Calculated properties

DFT (PBEsol) run on rubidium (Rb) (Im3̄m, cubic) finished: unit-cell volume (2 atoms) = 173.1 Å³
r2SCAN+rVV10 run on diarsenic trioxide (As₂O₃) (C2, monoclinic) finished: unit cell volume (Z = 2) = 165.0 Å³
r2SCAN meta-GGA run on CaZn (Pm3̄m, cubic) finished: cell volume V (Z = 1) = 48.72 Å³
HSE06 hybrid DFT run on Sc₂Os₃Co (R3̄m, rhombohedral) finished: cell volume (hexagonal axes) = 286.8 Å³, number of formula units Z = 3
r2SCANh run on TlSr₂TaO₆ (R3̄, rhombohedral) finished: cell volume (hexagonal axes, 30 atoms) = 417.9 Å³
PBEsol+D3(BJ) run on CuAu-I GaAlAs₂ finished: unit-cell volume = 89.52 Å³, number of formula units Z = 1
r2SCAN+rVV10 run on thallium(I) triiodide (TlI₃) (C2/m, monoclinic) finished: unit cell volume (16 atoms) = 668.2 Å³
r2SCAN meta-GGA run on TiCo₂Ni (P4/mmm, tetragonal) finished: volume of the unit cell = 46.24 Å³, number of atoms in the cell = 4
PET-MAD-S 1.6 (machine-learned potential) run on Zr₄PtSi (P4/mcc, tetragonal) finished: unit cell volume = 240.7 Å³, number of formula units Z = 2
r2SCAN meta-GGA run on Pt₂AlSn₄ (R3̄m, rhombohedral) finished: volume of the unit cell (hexagonal axes, 21 atoms) = 459.7 Å³
r2SCAN meta-GGA run on Zr₄NiN₂ (Cmcm, orthorhombic) finished: cell volume V = 421.4 Å³, number of formula units Z = 4
r2SCAN+D3(BJ) run on BGa₂Sb₃As₆ (P3m1, trigonal) finished: volume of the conventional unit cell = 311.2 Å³, number of atoms in the cell = 12
PET-OMat-S (machine-learned potential) run on ordered Sn₀.₁₂₅Si₀.₈₇₅ (Pm, monoclinic) finished: unit cell volume = 176.5 Å³, number of atoms in the cell = 8, volume per atom = 22.06 Å³
r2SCAN+rVV10 run on ZnTiSb₂O₆ (P2₁/c, monoclinic) finished: volume of the unit cell = 661.6 Å³, number of atoms in the cell = 40
DFT (PBEsol) run on In₃PAs₂ (I4/mmm, tetragonal) finished: unit cell volume (12 atoms) = 262.3 Å³, volume per atom = 21.86 Å³
r2SCAN meta-GGA run on TiNi8 (I4/mmm) finished: unit cell volume (18 atoms) = 196.3 Å³